Simulation summary

r2SCAN, harmonic gives MgZr2H6 in R-3m (element: H) a lowest Γ-point optical phonon frequency (r2SCAN, negative if imaginary) of 115 cm^-1, a frequency of the top phonon branch at Γ at the r2SCAN level, ignoring LO-TO splitting of 1482 cm^-1, a lowest cell-doubling phonon frequency (r2SCAN, negative if imaginary) of 69 cm^-1, a frequency of the most unstable phonon mode from r2SCAN (negative, or 0 if all modes are stable) of 0 cm^-1, a maximum phonon frequency (r2SCAN) of 1482 cm^-1 and a mode-averaged phonon frequency ω_avg from the r2SCAN meta-GGA of 804 cm^-1. r2SCAN, harmonic gives Ruddlesden-Popper Ba2ZrO4 in I4/mmm a lowest Γ-point optical phonon frequency (r2SCAN, negative if imaginary) of 83 cm^-1, a frequency of the top phonon branch at Γ at the r2SCAN level, ignoring LO-TO splitting of 533 cm^-1, a lowest cell-doubling phonon frequency (r2SCAN, negative if imaginary) of 46 cm^-1, a frequency of the most unstable phonon mode from r2SCAN (negative, or 0 if all modes are stable) of 0 cm^-1, a maximum phonon frequency (r2SCAN) of 777 cm^-1 and a mode-averaged phonon frequency ω_avg from the r2SCAN meta-GGA of 252 cm^-1. r2SCAN, harmonic gives rhombohedral Sc3N2 in R-3m a lowest Γ-point optical phonon frequency (r2SCAN, negative if imaginary) of 143 cm^-1, a frequency of the top phonon branch at Γ at the r2SCAN level, ignoring LO-TO splitting of 526 cm^-1, a lowest cell-doubling phonon frequency (r2SCAN, negative if imaginary) of 33 cm^-1, a frequency of the most unstable phonon mode from r2SCAN (negative, or 0 if all modes are stable) of 0 cm^-1, a maximum phonon frequency (r2SCAN) of 557 cm^-1 and a mode-averaged phonon frequency ω_avg from the r2SCAN meta-GGA of 338 cm^-1. r2SCAN, harmonic predicts that tetragonal Mg2Tc in P4/nmm has a lowest Γ-point optical phonon frequency (r2SCAN, negative if imaginary) of 106 cm^-1, a frequency of the top phonon branch at Γ at the r2SCAN level, ignoring LO-TO splitting of 287 cm^-1, a lowest cell-doubling phonon frequency (r2SCAN, negative if imaginary) of 40 cm^-1, a frequency of the most unstable phonon mode from r2SCAN (negative, or 0 if all modes are stable) of 0 cm^-1, a maximum phonon frequency (r2SCAN) of 305 cm^-1 and a mode-averaged phonon frequency ω_avg from the r2SCAN meta-GGA of 208 cm^-1. r2SCAN, harmonic predicts that gurimite (Ba3V2O8) has a lowest Γ-point optical phonon frequency (r2SCAN, negative if imaginary) of 41 cm^-1, a frequency of the top phonon branch at Γ at the r2SCAN level, ignoring LO-TO splitting of 872 cm^-1, a lowest cell-doubling phonon frequency (r2SCAN, negative if imaginary) of 29 cm^-1, a frequency of the most unstable phonon mode from r2SCAN (negative, or 0 if all modes are stable) of 0 cm^-1, a maximum phonon frequency (r2SCAN) of 935 cm^-1 and a mode-averaged phonon frequency ω_avg from the r2SCAN meta-GGA of 331 cm^-1. r2SCAN, harmonic gives tetragonal Mn6FeZnN2 in P4/mmm a lowest Γ-point optical phonon frequency (r2SCAN, negative if imaginary) of 136 cm^-1, a frequency of the top phonon branch at Γ at the r2SCAN level, ignoring LO-TO splitting of 697 cm^-1, a lowest cell-doubling phonon frequency (r2SCAN, negative if imaginary) of 72 cm^-1, a frequency of the most unstable phonon mode from r2SCAN (negative, or 0 if all modes are stable) of 0 cm^-1, a maximum phonon frequency (r2SCAN) of 722 cm^-1 and a mode-averaged phonon frequency ω_avg from the r2SCAN meta-GGA of 267 cm^-1.